Simulation summary

Calculations on Co(0001)/MgSiN2(100) with r2SCAN+rVV10 yield an interfacial distance of 1.86 Å.
Calculations on Au(111)/polar orthorhombic hafnia-structured HfO2(210) with r2SCAN+rVV10 yield an interfacial distance of 2.16 Å.
With r2SCAN+rVV10, we obtain for Pt3Sn(111)/InTaO4(010) an interfacial distance of 2.09 Å.
Calculations on Pd(111)/rutile-structured TiO2(101) with r2SCAN+rVV10 yield an interfacial distance of 1.91 Å.
With r2SCAN+rVV10, we obtain for Ti(0001)/Pt2Si(101) an interfacial distance of 1.97 Å.
Calculations on W(110)/Sr2TiO4(001) with r2SCAN+rVV10 (remark: the interface didn't stay intact) yield an interfacial distance of 2.29 Å.
Calculations on Pb(111) on HfO2(001) (baddeleyite structure) with r2SCAN+rVV10 yield an interfacial distance of 2.51 Å.
Calculations on CuPd(110)/Ta2O5(100) with r2SCAN+rVV10 yield an interfacial distance of 2.03 Å.
Calculations on Al(111)/Mo2N(001) with r2SCAN+rVV10 yield an interfacial distance of 1.87 Å.
Calculations on In(101)/rutile-structured TiO2(101) with r2SCAN+rVV10 yield an interfacial distance of 2.26 Å.
Calculations on Cu(001)/SnO2(100) with r2SCAN+rVV10 yield an interfacial distance of 1.21 Å.
With r2SCAN+rVV10, we obtain for Cr(110)/rutile-structured TiO2(100) an interfacial distance of 1.35 Å.
Calculations on CuPd(110)/SrHfO3(001) with r2SCAN+rVV10 yield an interfacial distance of 1.99 Å.
Calculations on Sb(0001)/LaScO3(001) with r2SCAN+rVV10 yield an interfacial distance of 2.70 Å.
With r2SCAN+rVV10, we obtain for Cr(110)/NaF(001) an interfacial distance of 2.42 Å.
With r2SCAN+rVV10, we obtain for W(110) on ZrSiO4(101) (zircon structure) an interfacial distance of 2.16 Å.